First-principles data

rhombohedral ScRhZnCd₃ (space group R3m)
functional: mBEEF
remark: doubtful: the cell and its end members may not have kept one structure
E_mix (ref. ScRhZn₄ and ScRhCd₄, both F4̄3m): 31.30 meV atom⁻¹